Computed values

[DFT (PBEsol)] AgFeSe4Sn (space group Imma, #74), +2% (001) biaxial strain: maximum first-shell Ag–neighbour separation r_max = 2.605 Å, strain perpendicular to the (001) plane = -2.459 %